DFT results

Al0.375Ga0.625N/In0.25Al0.75N on GaN(0001) was studied in HSE06+SOC, where its calculated energy gap of Al0.375Ga0.625N equals 3.881 eV and its calculated energy gap of In0.25Al0.75N equals 3.569 eV. AlGaN (18.75% Al)/InAlN (25% In), coherently strained to (0001)-oriented GaN was studied in HSE06+SOC, where its calculated energy gap of Al0.1875Ga0.8125N equals 3.572 eV and its calculated energy gap of In0.25Al0.75N equals 3.569 eV.